First-principles data

A (131) slab of Li2Nd3In4 intermetallic (Amm2) was studied in r²SCAN, where its surface energy equals 0.9 J/m².
Sr2CePaP4 (P2/m) was studied in r2SCAN+rVV10, where its formation energy equals -1.5 eV per atom.
PbAsF5 (P1) was studied in r²SCAN, where its energy above hull equals 43 meV/atom, its cohesive energy equals 3.79 eV/atom, its density equals 5.99 g/cm³ and its formation energy with spin-orbit coupling equals -2.294 eV/atom.
Rb2Mo3O9(SeO3) (P63) was studied in r²SCAN, where its energy above hull equals 0.0 meV/atom, its cohesive energy equals 5.04 eV/atom and its density equals 4.35 g/cm³.